First-principles data

## triclinic Ag$_5$F$_7$ (P$\bar{1}$)
r2SCAN meta-GGA results
energy above hull: 2 meV/atom
cohesive energy: 2.96 eV/atom
density: 6.47 g/cm³

## rhombohedral SrLaAsS (R3m)
r2SCAN+rVV10 results
energy above hull: 75 meV/atom
cohesive energy: 5.16 eV/atom
density: 4.83 g/cm³

## trigonal SrIr$_2$As$_2$ (P3$_2$21)
r2SCAN meta-GGA results
energy above hull: 0.0 meV/atom
cohesive energy: 5.08 eV/atom
density: 9.97 g/cm³
formation energy with spin-orbit coupling: -0.703 eV/atom

## CsMnAs (P4/nmm)
r2SCAN+rVV10 results
energy above hull: 0.0 meV/atom
cohesive energy: 3.11 eV/atom
density: 5.16 g/cm³

## monoclinic Cs$_2$BeP$_2$Se$_6$ (C2/c)
r2SCAN+rVV10 results
energy above hull: 0.0 meV/atom
cohesive energy: 3.41 eV/atom
density: 4.23 g/cm³

## tetragonal LiTlBr$_4$ (I$\bar{4}$)
r2SCAN+rVV10 results
energy above hull: 25 meV/atom
cohesive energy: 2.59 eV/atom
density: 4.69 g/cm³
formation energy with spin-orbit coupling: -0.931 eV/atom

## CsBaP3 (C2/m)
r2SCAN+rVV10 results
energy above hull: 33 meV/atom
cohesive energy: 3.57 eV/atom
density: 3.80 g/cm³

## monoclinic Al(NO$_3$)$_3$·6H$_2$O (C2/c)
r2SCAN+rVV10 results
energy above hull: 0.0 meV/atom
cohesive energy: 3.89 eV/atom
density: 1.92 g/cm³

## tetragonal CuFeS$_2$ (I$\bar{4}$2d)
r2SCAN meta-GGA results
energy above hull: 0.0 meV/atom
cohesive energy: 4.16 eV/atom
density: 4.23 g/cm³
experiment: density = 4.088 g/cm³ (chalcopyrite)

## tetragonal K$_4$CrCl$_6$ (P4/mnc)
r2SCAN+U+rVV10 results
energy above hull: 18 meV/atom
density: 2.40 g/cm³

## orthorhombic RbMgPO$_4$ (Pnma)
r2SCAN meta-GGA results
energy above hull: 13 meV/atom
cohesive energy: 5.16 eV/atom
density: 2.95 g/cm³

## CsLiPuCl5 (C2/c)
r2SCAN+U results
energy above hull: 28 meV/atom
density: 3.45 g/cm³

## monoclinic GdTa$_3$O$_9$ (C2/m)
r2SCAN meta-GGA results
energy above hull: 14 meV/atom
cohesive energy: 7.39 eV/atom
density: 9.20 g/cm³
formation energy with spin-orbit coupling: -3.276 eV/atom

## triclinic C$_{30}$H$_{22}$Co$_2$N$_4$O$_{10}$ (P$\bar{1}$)
r2SCAN+rVV10 results
energy above hull: 193 meV/atom
cohesive energy: 5.32 eV/atom
density: 1.96 g/cm³

## tetragonal Ba$_2$H$_2$Po (I4/mmm)
r2SCAN+rVV10 results
energy above hull: 0.0 meV/atom
cohesive energy: 3.47 eV/atom
density: 5.89 g/cm³
formation energy with spin-orbit coupling: -1.118 eV/atom

## monoclinic Na$_2$UNp$_2$S$_6$ (C2/m)
r2SCAN+rVV10 results
energy above hull: 57 meV/atom
cohesive energy: 5.16 eV/atom
density: 5.66 g/cm³
formation energy with spin-orbit coupling: -1.809 eV/atom